Calculated properties

Dy12Re5C15 [P-62m] by r²SCAN => Dy 5d contribution to N(E_F) in states per eV per Dy atom 0.40, Re 5d contribution to N(E_F) in states per eV per Re atom 0.34, C 2p contribution to N(E_F) in states per eV per C atom 0.10
C1 Ge1 Mg1 Y2 [No. 123] by r²SCAN => Y 4d contribution to N(E_F) in states per eV per Y atom 0.12, Ge 4s contribution to N(E_F) in states per eV per Ge atom 0.003, Ge 4p contribution to N(E_F) in states per eV per Ge atom 0.086, C 2p contribution to N(E_F) in states per eV per C atom 0.054
Hf1 In1 Ti1 Zn1 [No. 99] by r²SCAN => Hf 5d contribution to N(E_F) in states per eV per Hf atom 0.89, Ti 3d contribution to N(E_F) in states per eV per Ti atom 0.70, Zn 3d contribution to N(E_F) in states per eV per Zn atom 0.016, In 5s contribution to N(E_F) in states per eV per In atom 0.012, In 5p contribution to N(E_F) in states per eV per In atom 0.13
O1 S1 Y2 [No. 129] by r²SCAN => Y 4d contribution to N(E_F) in states per eV per Y atom 0.17, O 2p contribution to N(E_F) in states per eV per O atom 0.033, S 3p contribution to N(E_F) in states per eV per S atom 0.008
Mg8 Pd2 Sn1 [No. 12] by r²SCAN => Pd 4d contribution to N(E_F) in states per eV per Pd atom 0.066, Sn 5s contribution to N(E_F) in states per eV per Sn atom 0.043, Sn 5p contribution to N(E_F) in states per eV per Sn atom 0.36
SmCoGe [Pnma] by r²SCAN => Sm 5d contribution to N(E_F) in states per eV per Sm atom 0.55, Co 3d contribution to N(E_F) in states per eV per Co atom 0.93, Ge 4s contribution to N(E_F) in states per eV per Ge atom 0.020, Ge 4p contribution to N(E_F) in states per eV per Ge atom 0.34
Co1 Ga4 [No. 166] by r²SCAN => Co 3d contribution to N(E_F) in states per eV per Co atom 0.64, Ga 4s contribution to N(E_F) in states per eV per Ga atom 0.040, Ga 4p contribution to N(E_F) in states per eV per Ga atom 0.21
Hf4W2C3P3 [C2/c] by r²SCAN => Hf 5d contribution to N(E_F) in states per eV per Hf atom 0.33, W 5d contribution to N(E_F) in states per eV per W atom 0.55, C 2p contribution to N(E_F) in states per eV per C atom 0.059, P 3p contribution to N(E_F) in states per eV per P atom 0.077
Cu1 La1 Zn1 [No. 187] by r²SCAN => La 5d contribution to N(E_F) in states per eV per La atom 1.33, La 4f contribution to N(E_F) in states per eV per La atom 0.16, Cu 3d contribution to N(E_F) in states per eV per Cu atom 0.080, Zn 3d contribution to N(E_F) in states per eV per Zn atom 0.010
Y6RhPd2 [Immm] by r²SCAN => Y 4d contribution to N(E_F) in states per eV per Y atom 0.80, Rh 4d contribution to N(E_F) in states per eV per Rh atom 0.27, Pd 4d contribution to N(E_F) in states per eV per Pd atom 0.16
FeSn2 [Fddd] by r²SCAN => Fe 3d contribution to N(E_F) in states per eV per Fe atom 0.50, Sn 5s contribution to N(E_F) in states per eV per Sn atom 0.064, Sn 5p contribution to N(E_F) in states per eV per Sn atom 0.25
Ga4 In2 Zn3 [No. 69] by r²SCAN => Zn 3d contribution to N(E_F) in states per eV per Zn atom 0.009, In 5s contribution to N(E_F) in states per eV per In atom 0.12, In 5p contribution to N(E_F) in states per eV per In atom 0.28, Ga 4s contribution to N(E_F) in states per eV per Ga atom 0.10, Ga 4p contribution to N(E_F) in states per eV per Ga atom 0.31
Cr1 In5 Sr1 [No. 123] by r²SCAN => Sr 4d contribution to N(E_F) in states per eV per Sr atom 0.37, Cr 3d contribution to N(E_F) in states per eV per Cr atom 0.43, In 5s contribution to N(E_F) in states per eV per In atom 0.069, In 5p contribution to N(E_F) in states per eV per In atom 0.29
La5 Rh1 Se4 [No. 139] by r²SCAN+rVV10 => La 5d contribution to N(E_F) in states per eV per La atom 0.87, La 4f contribution to N(E_F) in states per eV per La atom 0.13, Rh 4d contribution to N(E_F) in states per eV per Rh atom 0.21, Se 4p contribution to N(E_F) in states per eV per Se atom 0.055
La2Mg4NiAu [Amm2] by r²SCAN => La 5d contribution to N(E_F) in states per eV per La atom 0.97, La 4f contribution to N(E_F) in states per eV per La atom 0.086, Ni 3d contribution to N(E_F) in states per eV per Ni atom 0.31, Au 5d contribution to N(E_F) in states per eV per Au atom 0.038
Sc2Ni3B6 [Cmmm] by r²SCAN => Sc 3d contribution to N(E_F) in states per eV per Sc atom 0.57, Ni 3d contribution to N(E_F) in states per eV per Ni atom 0.66, B 2p contribution to N(E_F) in states per eV per B atom 0.18
In1 Pt6 Zr1 [No. 123] by r²SCAN => Zr 4d contribution to N(E_F) in states per eV per Zr atom 0.18, Pt 5d contribution to N(E_F) in states per eV per Pt atom 0.54, In 5s contribution to N(E_F) in states per eV per In atom 0.041, In 5p contribution to N(E_F) in states per eV per In atom 0.11
La2Cu3AuGa4 [P-4m2] by r²SCAN => La 5d contribution to N(E_F) in states per eV per La atom 1.10, La 4f contribution to N(E_F) in states per eV per La atom 0.093, Cu 3d contribution to N(E_F) in states per eV per Cu atom 0.16, Au 5d contribution to N(E_F) in states per eV per Au atom 0.15, Ga 4s contribution to N(E_F) in states per eV per Ga atom 0.043, Ga 4p contribution to N(E_F) in states per eV per Ga atom 0.60
Cu1 Hf4 Si1 [No. 124] by r²SCAN => Hf 5d contribution to N(E_F) in states per eV per Hf atom 1.29, Cu 3d contribution to N(E_F) in states per eV per Cu atom 0.15, Si 3p contribution to N(E_F) in states per eV per Si atom 0.17
Ca1 Ni4 Sn2 [No. 140] by r²SCAN => Ca 3d contribution to N(E_F) in states per eV per Ca atom 0.28, Ni 3d contribution to N(E_F) in states per eV per Ni atom 0.61, Sn 5s contribution to N(E_F) in states per eV per Sn atom 0.050, Sn 5p contribution to N(E_F) in states per eV per Sn atom 0.39
YPtZn [Cmcm] by r²SCAN => Y 4d contribution to N(E_F) in states per eV per Y atom 0.69, Pt 5d contribution to N(E_F) in states per eV per Pt atom 0.13, Zn 3d contribution to N(E_F) in states per eV per Zn atom 0.007
La3NiAl3Sn2 [P-62m] by r²SCAN => La 5d contribution to N(E_F) in states per eV per La atom 0.74, La 4f contribution to N(E_F) in states per eV per La atom 0.077, Ni 3d contribution to N(E_F) in states per eV per Ni atom 0.97, Al 3p contribution to N(E_F) in states per eV per Al atom 0.32, Sn 5s contribution to N(E_F) in states per eV per Sn atom 0.025, Sn 5p contribution to N(E_F) in states per eV per Sn atom 0.30
Ti2MnIr2AgAl2 [P-4m2] by r²SCAN => Ti 3d contribution to N(E_F) in states per eV per Ti atom 0.36, Mn 3d contribution to N(E_F) in states per eV per Mn atom 0.34, Ir 5d contribution to N(E_F) in states per eV per Ir atom 0.22, Ag 4d contribution to N(E_F) in states per eV per Ag atom 0.11, Al 3p contribution to N(E_F) in states per eV per Al atom 0.18
Lu3 Pd4 [No. 148] by r²SCAN => Lu 5d contribution to N(E_F) in states per eV per Lu atom 0.45, Lu 4f contribution to N(E_F) in states per eV per Lu atom 0.001, Pd 4d contribution to N(E_F) in states per eV per Pd atom 0.092
Ag3 Mg6 Rh1 [No. 11] by r²SCAN => Rh 4d contribution to N(E_F) in states per eV per Rh atom 0.45, Ag 4d contribution to N(E_F) in states per eV per Ag atom 0.028
La4SnBiTe2 [P2/m] by r²SCAN+rVV10 => Te 5s contribution to N(E_F) in states per eV per Te atom 0.002, Te 5p contribution to N(E_F) in states per eV per Te atom 0.049
Mg7 Sr2 [No. 166] by r²SCAN => Sr 4d contribution to N(E_F) in states per eV per Sr atom 1.02
As1 Co1 Mo1 [No. 62] by r²SCAN => Mo 4d contribution to N(E_F) in states per eV per Mo atom 0.49, Co 3d contribution to N(E_F) in states per eV per Co atom 0.24, As 4s contribution to N(E_F) in states per eV per As atom 0.008, As 4p contribution to N(E_F) in states per eV per As atom 0.041
In2 La8 Pt1 [No. 12] by r²SCAN => La 5d contribution to N(E_F) in states per eV per La atom 0.89, La 4f contribution to N(E_F) in states per eV per La atom 0.11, Pt 5d contribution to N(E_F) in states per eV per Pt atom 0.20, In 5s contribution to N(E_F) in states per eV per In atom 0.017, In 5p contribution to N(E_F) in states per eV per In atom 0.21
Sc1 Y1 Zn4 [No. 191] by r²SCAN => Y 4d contribution to N(E_F) in states per eV per Y atom 1.16, Sc 3d contribution to N(E_F) in states per eV per Sc atom 0.80, Zn 3d contribution to N(E_F) in states per eV per Zn atom 0.012
Pd1 Rh1 Sn1 Zn1 [No. 216] by r²SCAN => Rh 4d contribution to N(E_F) in states per eV per Rh atom 0.82, Pd 4d contribution to N(E_F) in states per eV per Pd atom 0.31, Zn 3d contribution to N(E_F) in states per eV per Zn atom 0.008, Sn 5s contribution to N(E_F) in states per eV per Sn atom 0.065, Sn 5p contribution to N(E_F) in states per eV per Sn atom 0.50
Zr12AuAl3 [P4/mmm] by r²SCAN => Zr 4d contribution to N(E_F) in states per eV per Zr atom 0.93, Au 5d contribution to N(E_F) in states per eV per Au atom 0.13, Al 3p contribution to N(E_F) in states per eV per Al atom 0.18